Calculated properties

barium strontium manganese oxide (BaSrMn2O6) (space group P-6m2, No. 187) was studied in PBE (remark: not the ground state), where its total magnetic moment equals 6.00 μB per formula unit.

Hg2TeI (space group C2/c, No. 15) was studied in r²SCAN+rVV10, where its net magnetic moment equals 0.00 μB/formula unit.

intermetallic KPt2Be2 (space group I4/mmm, No. 139) was studied in r2SCAN, where its magnetic moment per formula unit equals 0.00 μB.

Within HSE06, lithium calcium manganese phosphide (LiCa2Mn2P3) (space group Cmcm, No. 63) is found to have a total spin moment per formula unit of 0.00 μB.

VHf2SSe5 (space group P3m1, No. 156) was studied in rVV10 (remark: another spin order may be lower), where its total spin moment per formula unit equals 1.07 μB.

DyCu3S3 (space group R-3) was studied in r2SCAN (remark: 4f moments left out), where its total moment μ_tot equals 0.00 μB per formula unit.

Within r2SCAN, Al2GaScLa4O12 (space group R-3, No. 148) is found to have a total magnetic moment of 0.00 μB per formula unit.

Within r²SCAN+U, scandium vanadium oxide (ScV2O6) (space group Pc, No. 7) is found to have a net moment m per formula unit of 1.00 μ_B.

lead titanium oxide (Pb3TiO4) (space group I4/mcm, No. 140) was studied in r²SCAN+U+rVV10, where its magnetic moment equals 0.00 μB per formula unit.

Within PBE+U, chromium manganese tin oxide (CrMnSnO6) (space group P42nm, No. 102) (remark: other calculations of this phase find no net moment) is found to have a total spin moment per formula unit of 5.00 μB.

monoclinic Cu2GeS3 was studied in r²SCAN+rVV10, where its net moment m per formula unit equals 0.00 μ_B.

barium titanium iridium oxide (Ba4TiIrO8) (space group Cmmm, No. 65) was studied in r2SCAN, where its net moment equals 0.00 μB/formula unit.

Within PBE, cadmium manganese sulfide (CdMnS2) (space group Cm, No. 8) is found to have a magnetic moment of 0.00 μB/formula unit.

Within r²SCAN+U, Hf2GeO6 (space group P212121, No. 19) is found to have a magnetic moment per formula unit of 0.00 μB.

lead tungsten technetium oxide (Pb3W2Tc2O13) (space group Fmm2, No. 42) was studied in r²SCAN+U, where its magnetic moment per formula unit equals 0.00 μB.

lanthanum aluminum iron oxide (La2AlFeO6) (space group P4/mmm, No. 123) was studied in r2SCAN (remark: another spin order may be lower), where its total spin moment equals 5.00 μB/formula unit.

LaB4N5 (space group P21) was studied in r2SCAN, where its total magnetic moment equals 0.00 μB/formula unit.

Within PBE, tin oxide (SnO) (space group I41/a, No. 88) is found to have a total moment μ_tot of 0.00 μB per formula unit.

ZrMgAs2Se6 (space group P-31m, No. 162) was studied in r²SCAN+rVV10, where its total spin moment per formula unit equals 0.00 μB.

copper protactinium oxide (Cu2Pa4O11) (space group C2/c, No. 15) was studied in r²SCAN+U, where its magnetic moment equals 0.00 μB per formula unit.

Within r²SCAN+U, Na3CrF4 (space group Pm-3m) is found to have a total spin moment of 5.00 μB per formula unit.

intermetallic Ru5Ni3Ir3Co (space group Imm2, No. 44) was studied in PBEsol (remark: another spin order may be lower), where its net magnetic moment equals 1.81 μB/formula unit.

niobium manganese silicide (Nb5Mn5Si6) (space group P31m, No. 157) was studied in PBEsol (remark: another spin order may be lower), where its magnetic moment equals 9.08 μB per formula unit.

Within PBEsol, dysprosium iridium silicide (DyIrSi3) (space group I4mm, No. 107) (remark: other calculations of this phase find no net moment) is found to have a magnetic moment per formula unit of 4.60 μB.

Within r²SCAN+rVV10, nickel hafnium selenide (NiHfSe4) (space group P2/m, No. 10) (remark: the magnetic order is undecided) is found to have a net magnetic moment of 0.17 μB/formula unit.

Within r2SCAN, LaLuCr2O6 (space group Pmc21) is found to have a magnetic moment per formula unit of 0.00 μB.

Within r2SCAN, cubic Mg2Ge is found to have a magnetic moment per formula unit of 0.00 μB.

Pt3NiGe4Te4 (space group R3, No. 146) was studied in r²SCAN+rVV10, where its magnetic moment equals 0.00 μB/formula unit.

Within r2SCAN, intermetallic MnFeGa2 (space group P4/mmm, No. 123) is found to have a net moment m per formula unit of 0.7 μ_B.

Within r²SCAN+U, TiV2O6 (space group Amm2) (remark: the magnetic order is undecided) is found to have a net moment m per formula unit of 0.00 μ_B.

Within r2SCAN, sodium barium oxide (Na4BaO3) (space group I-4m2, No. 119) is found to have a net moment m per formula unit of 0.00 μ_B.

V2AsTe3I (space group P3m1, No. 156) was studied in r²SCAN+D4, where its total magnetic moment equals 0.00 μB per formula unit.